{"compound": "La5Zn2Ge", "space_group": "I4/mcm", "method": "r2SCAN", "formation energy relative to the convex hull [meV per atom]": 42, "cohesive energy per atom [eV atom⁻¹]": 3.73, "total DOS at the Fermi energy [per eV per atom]": 0.97, "bare Sommerfeld coefficient [mJ/(mol K²)]": 18.32, "density [g/cc]": 6.33}
{"compound": "Pd8In2S", "space_group": "Immm", "method": "r2SCAN", "formation energy relative to the convex hull [meV per atom]": 49, "cohesive energy per atom [eV atom⁻¹]": 4.10, "total DOS at the Fermi energy [per eV per atom]": 0.45, "bare Sommerfeld coefficient [mJ/(mol K²)]": 11.7, "density [g/cc]": 10.5}
{"compound": "YbZn2", "space_group": "Imma", "method": "r2SCAN", "formation energy relative to the convex hull [meV per atom]": 0.0, "cohesive energy per atom [eV atom⁻¹]": 2.04, "total DOS at the Fermi energy [per eV per atom]": 0.85, "bare Sommerfeld coefficient [mJ/(mol K²)]": 6.03, "density [g/cc]": 8.58, "SOC-corrected formation energy [eV atom⁻¹]": -0.400}
{"compound": "Mg2AgGa9", "space_group": "P4/mmm", "method": "r2SCAN", "formation energy relative to the convex hull [meV per atom]": 99, "cohesive energy per atom [eV atom⁻¹]": 2.64, "total DOS at the Fermi energy [per eV per atom]": 0.29, "bare Sommerfeld coefficient [mJ/(mol K²)]": 8.3, "density [g/cc]": 6.12}